| crystal | symmetry | functional | remark | result |
|---|---|---|---|---|
| PbHgSeTe | P3m1 | PET-OMat-S (machine-learned potential) | - | unit cell volume (Z = 1) 153.3 Å³ |
| Rb2CoO4 | Pnma | r2SCAN+U | - | unit cell volume 507.6 Å³; number of atoms in the cell 28 |
| C₄H₈N₂O₂Se | P-1, #2 | HSE06+D3 | - | unit cell volume (Z = 2) 336.0 Å³ |
| vacancy-ordered double perovskite Cs₂TeI₆ | - | r²SCAN | - | unit cell volume (Z = 4) 1682 Å³ |
| magnesium cadmium telluride (MgCd₅Te₆) | P3m1, #156 | GGA-PBEsol | - | unit cell volume (Z = 1) 408.7 Å³ |
| nickel tantalum silicide (Ni₂TaSi) | Cmcm, #63 | r²SCAN | - | unit cell volume 201.3 Å³; number of formula units Z 4 |
| magnesium silver tin sulfide (MgAg₂SnS₄) | P-42m, #111 | SOGGA | - | unit cell volume (8 atoms) 183.3 Å³ |
| GaAl2As3 | P3m1 | PET-MAD-S 1.6 (machine-learned potential) | - | unit cell volume 137.3 Å³; number of formula units Z 1 |
| CsBa(BH₄)₃ | P2₁2₁2, #18 | r²SCAN | - | unit cell volume 424.0 Å³; number of formula units Z 2 |
| Hf₄Ta₃MoNb₄ intermetallic | I4mm, #107 | r²SCAN | - | unit cell volume 459.3 Å³; number of atoms in the cell 24; volume per atom 19.14 Å³ |
| cobalt vanadium fluoride (CoVF₅) | C2/c, #15 | PBE+U | - | unit cell volume 371.6 Å³; number of atoms in the cell 28; volume per atom 13.27 Å³ |
| tantalum oxide (Ta₂O₅) | P-1, #2 | r2SCAN+D3(BJ) | doubtful: a label or description may not fit the structure that was computed | unit cell volume 93.32 Å³; number of formula units Z 1; volume per atom 13.33 Å³ |
| IrCo₄Ni₂ intermetallic | R3m, #160 | r²SCAN | - | unit cell volume (hexagonal axes) 240.7 Å³; number of atoms in the cell 21 |
| Hf₄V₂CN | P-3m1, #164 | HSE | - | unit cell volume (Z = 1) 128.8 Å³ |
| bismuth manganese chloride (Bi₂MnCl₈) | C2/m, #12 | r2SCAN+U+rVV10 | - | unit cell volume 554.6 Å³; number of formula units Z 2 |
| ZrOSe | P4/nmm, #129 | r²SCAN | - | unit cell volume 106.4 Å³; number of atoms in the cell 6 |